DFT results

compound; space group; system; experimental value; method; remark; result
Cs₃Al₂Sb₃; P2₁/m, #11; antimony interstitial (Sbᵢ); -; HSE06 hybrid DFT; -; "E(0/+) - E_VBM 0.66 eV; E_CBM - E(0/+) 0.59 eV; E(−/0) - E_VBM 0.78 eV; E_CBM - E(−/0) 0.47 eV"
ScAlO3 perovskite; Pnma; N on O's site, site 8d at 0.19 0.56 0.69; -; r²SCAN with HSE06 band edges; further charges may be stable; "E(+/3+) - E_VBM 1.17 eV; E_CBM - E(+/3+) 5.41 eV; E(0/+) - E_VBM 1.44 eV; E_CBM - E(0/+) 5.13 eV; E(−/0) - E_VBM 2.22 eV; E_CBM - E(−/0) 4.35 eV"
Sr3Mg2Cu2As4; P-3m1; Mg vacancy; -; r²SCAN with HSE06 band edges; further charges may be stable; "E(−/0) - E_VBM 0.02 eV; E_CBM - E(−/0) 0.98 eV; E(2−/−) - E_VBM 0.06 eV; E_CBM - E(2−/−) 0.94 eV"
Nb₂Ir₂GaSb; I-42d, #122; niobium vacancy (V_Nb); -; r²SCAN with HSE06 band edges; -; "E(0/+) - E_VBM 0.58 eV; E_CBM - E(0/+) 0.40 eV; E(−/0) - E_VBM 0.65 eV; E_CBM - E(−/0) 0.32 eV; E(2−/−) - E_VBM 0.66 eV; E_CBM - E(2−/−) 0.31 eV"
2H-MoS₂; -; chlorine–nitrogen complex (Cl_S–N_S); -; HSE06 hybrid DFT; -; "E(−/0) - E_VBM 1.32 eV; E_CBM - E(−/0) 0.12 eV"
BeAs₂; C2/c, #15; beryllium vacancy (V_Be), site 8f at 0.08 0.19 0.08; -; r²SCAN with HSE06 band edges; further charges may be stable; "E(−/0) - E_VBM 0.08 eV; E_CBM - E(−/0) 0.93 eV; E(2−/−) - E_VBM 0.44 eV; E_CBM - E(2−/−) 0.57 eV"
Zr₂Pt₂GaBi; I-42d, #122; gallium vacancy (V_Ga); -; DD-RSH-CAM; further charges may be stable; "E(3−/2−) - E_VBM 0.86 eV; E_CBM - E(3−/2−) 0.19 eV"
SrSnO₃; Cmcm, #63; aluminum atom occupying a tin lattice site (Al_Sn); -; r²SCAN with HSE06 band edges; further charges may be stable; "E(−/0) - E_VBM 1.70 eV; E_CBM - E(−/0) 2.43 eV"
ordered Ba₁.₅Ca₀.₅Si; Ibam, #72; lithium atom occupying a calcium lattice site (Li_Ca); -; r²SCAN with HSE06 band edges; -; "E(−/0) - E_VBM 0.00 eV; E_CBM - E(−/0) 0.34 eV"
Sb₂S₃; P-1, #2; antimony on the sulfur site (Sb_S), site 2i at 0.28 0.43 0.61; -; HSE06 hybrid DFT; further charges may be stable; "E(+/3+) - E_VBM 0.42 eV; E_CBM - E(+/3+) 2.02 eV; E(−/+) - E_VBM 1.32 eV; E_CBM - E(−/+) 1.12 eV"
Al₆Ge₅; R-3c, #167; boron atom occupying a germanium lattice site (B_Ge), site 18e at 0.35 0 0.25; -; r²SCAN with HSE06 band edges; -; "E(−/0) - E_VBM 0.00 eV; E_CBM - E(−/0) 0.82 eV"
Ba₄Zr₃O₁₀; I4/mmm, #139; barium on the zirconium site (Ba_Zr), site 4e at 0 0 0.14; -; HSE06 hybrid DFT; -; "E(2−/0) - E_VBM 1.88 eV; E_CBM - E(2−/0) 2.81 eV"
BiAsO4; P21/c; Cl on O's site, site 4e at 0.16 0.5 0.24; -; r²SCAN with HSE06 band edges; -; "E(−/+) - E_VBM 3.16 eV; E_CBM - E(−/+) 1.66 eV"
BaTa2O6; P-31m; interstitial Ta; -; r²SCAN with HSE06 band edges; -; "E(+/2+) - E_VBM 4.30 eV; E_CBM - E(+/2+) 1.63 eV"
double perovskite Ba₂DySbO₆; -; nitrogen atom occupying an oxygen lattice site (N_O); -; DD-RSH-CAM; 4f levels left out; "E(0/+) - E_VBM 2.38 eV; E_CBM - E(0/+) 4.69 eV; E(−/0) - E_VBM 3.32 eV; E_CBM - E(−/0) 3.75 eV"
LaCuTeS; P2₁/c, #14; nitrogen atom occupying a tellurium lattice site (N_Te); -; r²SCAN with HSE06 band edges; -; "E(−/0) - E_VBM 0.01 eV; E_CBM - E(−/0) 1.05 eV"
BaAlNbO₅; C2/c, #15; silicon atom occupying an aluminum lattice site (Si_Al); -; r²SCAN with HSE06 band edges; further charges may be stable; E(0/+) - E_VBM 3.86 eV
Y₃InO₆; R-3, #148; hydrogen at an interstitial site (Hᵢ); -; r²SCAN with HSE06 band edges; -; "E(−/+) - E_VBM 3.60 eV; E_CBM - E(−/+) 1.60 eV"
alpha-Si3N4; P31c; Si on N's site, site 2a at 0 0 0.29; -; r²SCAN with HSE06 band edges; further charges may be stable; "E(0/+) - E_VBM 3.93 eV; E_CBM - E(0/+) 2.21 eV; E(−/0) - E_VBM 4.44 eV; E_CBM - E(−/0) 1.70 eV"
wurtzite ZnO; P63mc; Au on Zn's site; ZnO (P63mc): defect level above the valence band 450 meV (for Au, acceptor, approximate), defect level above the valence band 0.45 eV (for Au, acceptor, photoluminescence); DD-RSH-CAM; further charges may be stable; "E(+/3+) - E_VBM 0.67 eV; E_CBM - E(+/3+) 3.25 eV; E(0/+) - E_VBM 1.18 eV; E_CBM - E(0/+) 2.75 eV; E(−/0) - E_VBM 2.51 eV; E_CBM - E(−/0) 1.42 eV"
monoclinic HfO2; P21/c; N on O's site next to Si on Hf's site; -; HSE06 hybrid DFT; "some electrons of N_O–Si_Hf(-2) may be the host's own; some electrons of N_O–Si_Hf(-3) may be the host's own"; "E(3−/2−) - E_VBM 5.48 eV; E_CBM - E(3−/2−) 0.21 eV"
alpha-SrCN₂; -; strontium interstitial (Srᵢ); -; r²SCAN with HSE06 band edges; further charges may be stable; "E(+/2+) - E_VBM 3.09 eV; E_CBM - E(+/2+) 1.74 eV; E(0/+) - E_VBM 3.38 eV; E_CBM - E(0/+) 1.46 eV"
AgMg2InTe4; I-42m; Fe on Mg's site; -; HSE06 hybrid DFT; -; "E(0/+) - E_VBM 0.03 eV; E_CBM - E(0/+) 2.02 eV"
β-Ga₂O₃; C2/m, #12; carbon–calcium complex (C_O–Ca_Ga); -; r2SCAN meta-GGA; the host may rearrange around C_O–Ca_Ga(+1); E(0/+) - E_VBM 2.00 eV